DFT results

Crystal	Symmetry	Method	Result
Li2TaNbS6	R3, rhombohedral	GGA-PBEsol	unit cell volume (hexagonal axes) 560.5 Å³; number of atoms in the cell 30; volume per atom 18.68 Å³
Nb2Mo2Se5S	Pm, monoclinic	GGA-PBE	unit cell volume 194.5 Å³; number of formula units Z 1
Cd2Hg4Zn6Te5Se7	C2	GGA-PBEsol	unit cell volume (48 atoms) 1327 Å³
K2CdSnI6	R3, rhombohedral	GGA-PBEsol	unit cell volume (hexagonal axes, 30 atoms) 1231 Å³